{"formula": "InAl3P4", "sg": "P-43m", "case": "In-site Sn, in the growth limit that most favours this defect", "xc": "r2SCAN with HSE06 band edges", "remark": "further charges may be stable", "defect formation energy at the valence band maximum (q = +1) [eV]": -1.24}
{"formula": "Ag4BiF7", "sg": "C2/m", "xc": "r2SCAN+rVV10", "m_e* (DOS) [m_e]": 1.3, "effective DOS N_c (T = 300 K) [per cm³]": 3.8e+19, "energy separation between the two lowest conduction bands [eV]": 1.09, "hole effective mass [m_e]": 4.0, "m_dh* [m_e]": 7.0, "valence-band effective DOS at room temperature [per cm³]": 4.6e+20}
{"formula": "La2O2(O2)", "sg": "C2/m", "case": "temperature: 300 K", "xc": "r²SCAN", "frequency at which the normalised accumulated lattice thermal conductivity reaches 50% [cm^-1]": 72, "frequency at which the normalised accumulated lattice thermal conductivity reaches 90% [cm^-1]": 155}
{"formula": "YNi3Si2", "sg": "C2/m", "xc": "r²SCAN", "magnetic moment per atom [μB/atom]": 0.1}
{"formula": "CdInAlGeP4", "sg": "I-4", "xc": "HSE06", "calculated band gap [eV]": 1.8}
{"formula": "BaSrGa2Si2", "sg": "P-3m1", "xc": "r²SCAN", "C11 [GPa]": 137, "C12 [GPa]": 32.5, "C13 [GPa]": 22.2, "C33 [GPa]": 87.6, "C44 [GPa]": 41.1, "C14 [GPa]": -2.2}
{"formula": "B2S2O9", "sg": "C2", "xc": "r2SCAN+rVV10 shifted to the HSE06 gap", "absorption threshold for vertical transitions at α = 1 μm⁻¹ [eV]": 9.67, "calculated onset energy in excess of the band gap E_g [eV]": 0.57, "absorption threshold for vertical transitions at α = 10 μm⁻¹ [eV]": 10.23, "direct absorption coefficient at 589 nm [per μm]": 0.00, "ideal PCE at 0.5 μm absorber thickness (direct transitions only) [%]": 0.0}
{"formula": "Na2ZrGeS5", "sg": "Cmc21", "xc": "r²SCAN", "m_e* (DOS) [m_e]": 0.69, "effective DOS N_c (T = 300 K) [per cm³]": 1.4e+19, "energy separation between the two lowest conduction bands [eV]": 0.31, "hole effective mass [m_e]": 1.3, "m_dh* [m_e]": 4.1, "valence-band effective DOS at room temperature [per cm³]": 2.1e+20}
{"formula": "Ba7AsS5", "sg": "Cmcm", "xc": "r2SCAN+rVV10", "avg. Bader vol. (Ba) [Å3]": 30.1, "avg. Bader vol. (As) [Å3]": 50.1, "avg. Bader vol. (S) [Å3]": 37.1}
{"formula": "Co2WGe2", "sg": "I4/mmm", "xc": "PBEsol", "density of states within about 0.2 eV of the Fermi energy [states/eV per atom]": 0.875, "G_H [GPa]": 42.16, "polycrystalline Young's modulus (Hill) [GPa]": 118.7, "elastic stiffness coefficient c11 [GPa]": 244.5, "elastic stiffness coefficient c12 [GPa]": 219.8, "elastic stiffness coefficient c13 [GPa]": 172.3}
{"formula": "CsSmO2", "sg": "P63/mmc", "case": "hole transport", "xc": "r2SCAN + SOC", "thermopower S with 1e+18 carriers/cm³ at room temperature [uV/K]": 721, "thermopower S with 1e+19 carriers/cm³ at room temperature [uV/K]": 523, "thermopower S with 1e+20 carriers/cm³ at room temperature [uV/K]": 334, "thermopower S with 1e+21 carriers/cm³ at room temperature [uV/K]": 172}
{"formula": "Mg(0001)/ReB2(10−10) interface", "xc": "r2SCAN+rVV10", "work of interfacial separation per unit area [J/m²]": 3.15, "interfacial work of adhesion (bounded above by 2γ of the metal) [J/m²]": 1.33, "equilibrium contact angle [deg]": 0, "interface distance d_int [Å]": 1.97}
{"formula": "Zr4AlSnN2", "sg": "P-6m2", "xc": "r²SCAN", "nearest-neighbour Zr–N distance [Å]": 2.27, "nearest-neighbour Zr–Al distance [Å]": 2.99, "nearest-neighbour Zr–Sn distance [Å]": 3.06}
{"formula": "Rb2Na2CeSe4", "sg": "C2/m", "xc": "r2SCAN+rVV10", "electron effective mass along [010] [m_e]": 23}
{"formula": "Ru2VGe", "sg": "P4/mmm", "xc": "r²SCAN", "EFG V_zz (Ru) [×10²¹ V/m²]": -1.79, "(V_xx − V_yy)/V_zz at the Ru site": 0.69, "magnitude of the Ru quadrupole coupling constant [MHz]": 19.9, "highest Ru NQR frequency [MHz]": 5.55, "EFG V_zz (V) [×10²¹ V/m²]": 2.14, "(V_xx − V_yy)/V_zz at the V site": 0.00}
{"formula": "Zr5C", "sg": "R-3m", "xc": "PBEsol", "remark": "without LO-TO splitting", "top zone-centre optical mode [cm^-1]": 593}
{"formula": "ScAu6Zn5", "sg": "Cmmm", "xc": "r²SCAN", "EFG V_zz (Sc) [×10²¹ V/m²]": -0.57, "(V_xx − V_yy)/V_zz at the Sc site": 0.33, "magnitude of the Sc quadrupole coupling constant [MHz]": 3.05, "highest Sc NQR frequency [MHz]": 0.646}
{"formula": "Fr2RbLuF6", "sg": "Fm-3m", "xc": "r2SCAN + SOC", "valence-band spin splitting [meV]": 0.00, "valence-band spin-splitting coefficient α [eV Å]": 0.00, "CB spin splitting [meV]": 0.00, "conduction-band spin-splitting coefficient α [eV Å]": 0.00}
{"formula": "Sm/InAs(100) stack", "xc": "r2SCAN with HSE06 band edges", "remark": "this method failed a lab check: a barrier's change between two contacts on one III–V crystal; this method failed a lab check: a barrier's change between two nitrides or other such compounds on Si or Ge; 4f levels left out", "Φ_Bn [eV]": -0.614, "Φ_Bp [eV]": 0.863}
{"formula": "IrPtRh2", "sg": "P2/m", "xc": "BLYP", "density of states within about 0.4 eV of the Fermi energy [states/eV per atom]": 1.411}
{"formula": "Cd3BeS4", "sg": "P-43m", "case": "native S interstitial, in the growth limit that most favours this defect", "xc": "r2SCAN with HSE06 band edges", "defect formation energy at the valence band maximum (q = +2) [eV]": 0.44, "defect formation energy at the valence band maximum (q = +1) [eV]": 0.75, "defect formation energy at the valence band maximum (q = 0) [eV]": 1.44, "defect formation energy at the valence band maximum (q = -2) [eV]": 5.59}
{"formula": "Nb4Fe4Ge3Si4", "sg": "I4/mmm", "case": "double counting: fixed, kelvin: 600", "xc": "PBEsol+DMFT at 600 K with a fixed double counting", "minimum of the magnetic-ion character at the VBM and at the CBM (DMFT, 0 if gapless or if the gap is set by a wide band) [%]": 0.00}
{"formula": "V4W5Cr", "sg": "P4/mmm", "xc": "r²SCAN", "interband part of Im ε(ω) at a photon energy of 3 eV": 21, "interband part of Im ε(ω) at a photon energy of 5 eV": 24}
{"formula": "RbScCr2O8", "sg": "C2/m", "xc": "HSE06", "calculated largest energy gap near the Fermi level [eV]": 3.860, "calculated HOMO-LUMO gap [eV]": 3.860}